[DFT-r2SCAN] La₄CuGa₃ (space group P4/mmm, tetragonal): wavelength at the reflectance minimum = 630 nm, reflectivity at the dip wavelength = 60 %
[DFT-r2SCAN] Ca₂Cu₄AlGe₃ (space group P4̄m2, tetragonal): maximum ρλ over the transport axes = 15.0 ×10⁻¹⁶ Ω m²
[DFT-r2SCAN] Y₆Cu₅ (space group Immm, orthorhombic): ε_1 at 633 nm = -4.3, dielectric loss factor ε″ at 633 nm wavelength = 8.5
[DFT-PBEsol] NbMoGe₂ (space group Imm2, orthorhombic): bulk modulus B_0 = 176 GPa
[DFT-r2SCAN] Zr₆C₄Sb (space group Cmcm, orthorhombic): V_zz(Sb) = -6.06 ×10²¹ V/m², antimony electric field gradient (EFG) asymmetry parameter = 0.63, magnitude of C_Q(Sb) = 79.6 MHz, maximum antimony nuclear quadrupole resonance (NQR) frequency = 22.4 MHz
[DFT-PBEsol] NbWPtAl3 (space group R3m): elastic-constant Debye temperature T_D = 466.3 K
[DFT-r2SCAN] ScPd₅ (space group P6̄2m, hexagonal): unscreened Drude plasma energy = 4.78 eV, minimum Drude plasma frequency over polarization directions = 4.33 eV, lowest plasmon excitation energy = 8.93 eV, plasmonic figure of merit −ε′/ε″ at 633 nm = 0.24, solar absorptivity of the opaque material = 40 %, T_vis of a 10 nm film = 20 %
[DFT-r2SCAN] Hf₅Te₈ (space group C2/m, monoclinic), neutral vacancy on the Hf sublattice (site 3 of 3), 26-atom cell, Hf-rich: E_f = 1.49 eV
[DFT-r2SCAN] LaCoGe (space group I41md): E_f = -0.49 eV atom⁻¹
[r2SCAN+rVV10] LiPb₂NpTe₄ (space group P2/m, monoclinic): effective electron mass in the b direction = 0.18 m₀, conduction-band effective mass at 2° from [101] = 1.1 m₀, conduction-band effective mass at 3° from [101̄] = 13 m₀
[DFT-HSE06] Zn₃BeSe₄(110) surface (space group P4̄3m, cubic), terminated by Se over 2 Zn, from the bulk band edges: surface electron affinity = 3.29 eV
[DFT-r2SCAN] rhombohedral In₂O₃: elastic constant C11 = 299 GPa, elastic constant C12 = 158 GPa, elastic constant C13 = 119 GPa, elastic constant C33 = 226 GPa, elastic constant C44 = 66.4 GPa, elastic constant C14 = 8.3 GPa